Calculated properties

[optB88-vdW] rhombohedral BaNbAs₂ in R-3m, No. 166, on the lattice of BaNbP2: DOS within ~0.2 eV of EF = 0.613 states/eV per atom, mean carrier speed at the Fermi energy = 3.720 10⁵ m/s
[DFT (r2SCAN)] trigonal LiGaSnF₆ in P312, No. 149: average Bader volume of Li = 2.9 Å³, average Bader volume of Ga = 6.5 Å³, average Bader volume of Sn = 20.0 Å³, average Bader volume of F = 14.8 Å³
[DFT (r2SCAN)] orthorhombic LaRhSe₃ in Pnma, No. 62: hull distance = 4 meV atom⁻¹, cohesive energy = 4.82 eV/atom, D_calc = 7.13 g/cc
[hybrid DFT (HSE06)] triclinic C₁₉H₁₃BrOS in P-1, No. 2: calculated minimum direct energy gap = 3.25 eV, calculated Eg^SOC = 3.18 eV
[WC] rhombohedral MnHfH₆ in R-3m, No. 166: magnetic moment per atom = 0.1 μB/atom
[DFT (r2SCAN)] tetragonal La₂Rh₄Ge₃As in P-4m2, No. 115 (remark: metallic, and in good metals electrons carry most of the heat): B/G ratio = 2.64, longitudinal sound velocity vL = 4.91 km s⁻¹, transverse wave speed cT = 2.46 km s⁻¹, vm = 2.76 km s⁻¹, TD = 310 K, κph,min = 0.78 W/m·K
[r2SCAN with HSE06 band edges] monoclinic Ca₄Al₂Si₂O₁₁ in C2, No. 5, N_O defect, site 4c at 0.02 0.79 0.75, in the growth that favours it most: ΔEf(q = +1) with the Fermi energy at the VBM = 1.45 eV, ΔEf(q = 0) with the Fermi energy at the VBM = 2.35 eV, ΔEf(q = -1) with the Fermi energy at the VBM = 4.16 eV
[r2SCAN+U] monoclinic CsUBr₅ in C2/c, No. 15: average Bader volume of Cs = 42.3 Å³, average Bader volume of U = 20.4 Å³, average Bader volume of Br = 42.8 Å³
[r2SCAN+rVV10] gadolinium aluminate (001) [Pnma]/strontium peroxide (001) [I4/mmm]: work of separation (WoS) = 0.829 J/m^2, shortest film–substrate distance = 2.35 Å, dipole-induced potential shift at the interface = 1.55 eV
[DFT (r2SCAN)] monoclinic CaY₂HfN₄ in P2/m, No. 10: interband transition threshold = 0.92 eV, αs (opaque sample) = 71 %, daylight transmittance of a 10 nm film = 56 %, hyperbolic window width = 0.00 eV, mean interband ε″ (800–2500 nm) = 2.6
[DFT (r2SCAN)] MgAg3In3 in R-3: 11 component of the elastic stiffness tensor in Voigt notation = 85.2 GPa, 12 component of the elastic stiffness tensor in Voigt notation = 41.5 GPa, 13 component of the elastic stiffness tensor in Voigt notation = 37.5 GPa, 33 component of the elastic stiffness tensor in Voigt notation = 184 GPa, 44 component of the elastic stiffness tensor in Voigt notation = 29.8 GPa, 14 component of the elastic stiffness tensor in Voigt notation = 0.0 GPa
[DFT (r2SCAN)] orthorhombic Hf₆Fe₅Rh in Immm, No. 71: calculated Eg^SOC = 0.00 eV
[r2SCAN+rVV10] P42/nmc Nb4O5(100) on Im-3m Nb(110): work of separation (WoS) = 3.78 J/m^2, shortest film–substrate distance = 2.18 Å, ΔΦ (film relative to the substrate) = -0.38 eV
[DFT (r2SCAN)] Li5ScCl8 in Cmmm: shear modulus G = 15 GPa, Young's modulus = 37 GPa
[rVV10] hexagonal NbS₂ in P6₃/mmc, No. 194, on the lattice of NbSe2: lowest Γ-point phonon frequency excluding acoustic modes (imaginary reported as negative) = 11.30 cm^-1
[DFT (r2SCAN)] tetragonal TbBi₂O₄Br in P4/mmm, No. 123, (001) facet, terminated by a half layer of Br over Bi (remark: 4f levels left out): E − E_VBM of occupied surface states = 0.11 eV, isotropic surface stress f (tensile positive) = 0.3 N/m